Simulation summary

According to DFT-r2SCAN, SrTi(PO4)2 in C2/m has an electron effective mass of 3.30 m_0.
At the DFT-PBEsol level, MgTiRhTl in F-43m shows an electron effective mass of 1.26 m_0.
According to TASK, KNaLiSb in R3m has an electron effective mass of 0.30 m_0.
At the rev-vdW-DF2 level, ordered Sn0.75Ge0.25S in Pm shows an electron effective mass of 0.29 m_0.
At the DFT-r2SCAN level, bowieite (Rh2S3) shows an electron effective mass of 1.30 m_0.
According to DFT-r2SCAN, olivine-type NaHoGeO4 has an electron effective mass of 0.44 m_0.
According to r2SCAN, over all directions, HgGa2S2 in R-3m has an electron effective mass of 0.30 m_0.
According to GLLB-SC, PbBrCl in Cmmm (on the lattice of CaBrCl) has an electron effective mass of 0.31 m_0.
At the r2SCAN+U+rVV10 level, V(C4O4)F·2H2O in P21/c shows an electron effective mass of 35.00 m_0.
According to DFT-r2SCAN, MgCrN2 in P63/mmc has an electron effective mass of 2.00 m_0.
At the r2SCAN+U level, KFe(SeO4)2 in C2/m shows an electron effective mass of 9.20 m_0.
According to DFT-r2SCAN, Ag2Li2SrP2 in R-3m has an electron effective mass of 0.34 m_0.